DFT results

BiCsGeI6 (P312) / PBEsol / conventional cell volume (Z = 1): 442.6 Å³
Ni3O16P4Sn (Pm) / r2SCAN / conventional cell volume: 262.3 Å³ / number of formula units Z: 1
O2Te (P2_1/c) / HSE06 / conventional cell volume: 202.1 Å³ / number of atoms in the cell: 12
AuBaCsPt (Pmmn) / r2SCAN / conventional cell volume: 272.4 Å³ / number of formula units Z: 2
AlGaTe5 (P1) / r2SCAN+D3(BJ) / conventional cell volume (7 atoms): 226.0 Å³
AlGa3In2N6 (P3m1) / PBEsol / conventional cell volume (Z = 1): 123.2 Å³ / volume per atom: 10.27 Å³
GaKSe4Sn (I222) / r2SCAN0 / conventional cell volume (14 atoms): 443.7 Å³
AuSe2NbO7 (Cmcm) / vdW-DF-cx / conventional cell volume (44 atoms): 605.6 Å³
Ge4Sn2Te3Se3 (C2/m) / r2SCAN / conventional cell volume: 650.2 Å³ / number of formula units Z: 2
BiF12MgSb (P1) / vdW-DF2 / conventional cell volume (Z = 1): 213.0 Å³
Hf2VS2Se3Te (Cm) / r2SCAN+D3(BJ) / conventional cell volume: 424.0 Å³ / number of atoms in the cell: 18
InRh2Si (Pmmn) / r2SCAN / conventional cell volume: 131.4 Å³ / number of formula units Z: 2